Calculated properties

- Ba₂SrBiO₆ (space group P2₁/c): HSE sizes of the largest moments within atomic spheres (O) 0.26 μB
- PdCuSn2 (space group P21/m): r²SCAN unscreened plasma energy of free electrons 6.31 eV, least unscreened plasma energy over polarisations 5.28 eV, lowest plasmon 14.06 eV, plasmonic quality −ε1/ε2 at 633 nm 0.79, sunlight absorbed by an opaque piece 26 %, daylight through a 10 nm film 21 %
- HHgCl₃ (space group P1̄), at 1.5 GPa: HSE06+D3 (remark: without LO-TO splitting) highest zone-center phonon frequency 2725 cm⁻¹
- copper monosulfide (space group R3̄m): r²SCAN density 4.65 g/cm³, energy above competing phases 45 meV/atom, cohesive energy 3.66 eV/atom, states at Fermi level 0.50 per eV per atom [measured: CuS (P63/mmc): cohesive energy = 670.2 kJ/mol (298 K); CuS (covellite, P63/mmc): density = 4.681 g/cm³]
- Rh₃Cd₂Sn (space group Cmmm): r²SCAN volume 16.3 Å³ per atom
- Ca2Pb2AsP (space group P4mm): GGA-PBEsol density of states within about 0.4 eV of the Fermi level 0.251 states/eV per atom, shear modulus (Hill average) 22.27 GPa, Young's modulus (Hill average) 57.00 GPa, elastic constant C11 75.69 GPa, elastic constant C12 46.91 GPa, elastic constant C13 20.59 GPa
- SrYAgTe3 (space group Pnma), at 300 K: r2SCAN+rVV10 median speed (heat carriers along the best direction) 1.2 km/s, median lifetime (heat carriers along the best direction) 9.7 ps
- (001)-oriented Ti₂Co₂Ir₂GaAl surface (space group P4̄m2), terminated by half a plane of TiGa over CoIr: r²SCAN surface energy 2.80 J/m²
- LaIn3I6 (space group P21/c), (31-1) surface: r2SCAN+rVV10 (remark: perhaps lowered by a distortion) surface energy 0.22 J/m²
- Na₂U₂SiO₈F₂ (space group I4₁/amd), hole-type charge carriers: r2SCAN+SOC Seebeck coefficient at 600 K (doping 1e+18 per cm³) 664 μV/K, Seebeck coefficient at 600 K (doping 1e+19 per cm³) 466 μV/K, Seebeck coefficient at 600 K (doping 1e+20 per cm³) 271 μV/K, Seebeck coefficient at 600 K (doping 1e+21 per cm³) 98 μV/K
- beta-krypton difluoride (space group P4₂/mnm), at 3 GPa: r2SCAN+D3(BJ) volume 17.3 Å³ per atom
- Ni2Cu7Sn3 (space group Imm2): PBEsol+DMFT largest lasting moment of a d shell in the paramagnet 0.045 μB, largest instantaneous moment of a d shell 0.927 μB, mass enhancement of the quasiparticles 1.108
- cubic SrO (100)/rhombohedral KPrO₂ (101̄4) stack: r2SCAN+rVV10 work of separation 1.48 J/m², shortest distance across 2.46 Å, interface dipole 0.0176 eV
- Zr₂TiPd (space group P4/mmm): r²SCAN net magnetic moment 0.00 μB per atom
- americium oxychloride (space group P4/nmm), under uniaxial strain of +2.25% in the [110] direction: GGA-PBEsol lattice constant a 3.989 Å, lattice constant c 6.589 Å, density 9.328 g/cm³, mean distance to the nearest neighbour 2.533 Å, shortest distance from O to its first shell of neighbours 2.302 Å, longest distance from O to its first shell of neighbours 2.302 Å [measured: unstrained AmOCl (tetragonal, P4/nmm): a = 4, c = 6.78 Å, density = 8.96 g/cm³ (298 K)]
- HfNi₂B₂ (space group C2/c): r²SCAN formation energy -0.58 eV per atom
- BST50 (space group I4mm), Ba 3d level, reference: barium, in space group 229: r²SCAN binding energy from the valence band top 777.03 eV, binding energy shift -3.47 eV, initial state part of the shift -5.20 eV, screening part of the shift 1.73 eV
- TaW₃ (space group P4/mmm): r²SCAN mean interband ε2 from 800 to 2500 nm 30
- (112̄0)-oriented Rb₂LiGaF₆ surface (space group R3̄m), terminated by 2 F over Rb₂LiGaF₂, from the bulk band edges: r²SCAN surface electron affinity 1.38 eV
- RuPt (space group P4/mmm): GAM lowest optical phonon at the zone centre (negative if imaginary) 170.1 cm⁻¹
- Sc4Sb3Te (space group Cmmm): Ziman's formula (on r2SCAN's electron-phonon coupling, with PBEsol's spin-orbit correction) rise of the phonon-limited resistivity with temperature at 300 K in r2SCAN, with any correction for spin-orbit coupling 0.369 % per K
- Ti₂IrIn (space group P4/mmm): r²SCAN unscreened plasma energy of free electrons 3.14 eV, least unscreened plasma energy over polarisations 2.24 eV, lowest plasmon 13.13 eV, sunlight absorbed by an opaque piece 46 %, daylight through a 10 nm film 19 %, width of hyperbolic range 0.00 eV
- BaCdPF (space group P4/nmm): r²SCAN rms displacement at 298 K (Ba, c) 0.102 Å, rms displacement at 298 K (Ba, perpendicular to c) 0.098 Å, rms displacement at 298 K (Cd, c) 0.118 Å, rms displacement at 298 K (Cd, perpendicular to c) 0.100 Å, rms displacement at 298 K (P, c) 0.102 Å, rms displacement at 298 K (P, perpendicular to c) 0.096 Å
- AlCrS3 (space group Cmc21): r2SCAN+rVV10 isochoric specific heat at 298 K 0.605 J/(g K)
- BaAg₂SeS (space group I4cm): r2SCAN+rVV10 energy above hull 79 meV/atom, cohesive energy 3.85 eV/atom, density 5.73 g/cm³
- Rb₂CaCe₂S₆ (space group C2/m): HSE computed least direct gap 2.57 eV, computed band gap with spin-orbit coupling 2.39 eV
- alpha-quartz silica, complex of substitutional P on the Si site and interstitial H: r²SCAN (remark: P_Si–H_i(+2) is lower with its parts further apart) transition level above valence band (+2/0) 2.31 eV
- MgGeS₃ (space group P1̄), spin polarisation off: r2SCAN+rVV10 density 2.90 g/cm³, cohesive energy 3.90 eV/atom
- ScCu/SiGe (110) contact: r²SCAN interface energy -0.99 J/m²
- ilmenite-type LiNbO3 (space group R-3), Mn on Li's site: r2SCAN with HSE06 band edges (remark: further charges may be stable) transition level above valence band (-2/-3) 4.67 eV, transition level below conduction band (-2/-3) 0.83 eV, transition level above valence band (-3/-4) 5.26 eV, transition level below conduction band (-3/-4) 0.23 eV
- C4H13Na5O16P2 (space group C2/c): r2SCAN+rVV10 bulk modulus 39 GPa
- cubic Au (111)/hexagonal SrAgP (0001) stack: r2SCAN+rVV10 (remark: this method failed a lab check: work of separation) work of separation 1.89 J/m²